When PdGa2 in Fm-3m is calculated with r²SCAN, the cell volume (Z = 4) is 207.5 Å³.
We ran PBEsol on Cs2Cu2CrTe4 in C2/m and found that its cell volume (Z = 2) is 518.0 Å³.
When La2Co2AlSi in P4mm is calculated with r2SCAN+rVV10, the cell volume is 121.8 Å³ and the number of atoms in the cell is 6.
We ran PBEsol on Hf2GeN4 in I-42d, No. 122 and found that its cell volume (28 atoms) is 352.2 Å³.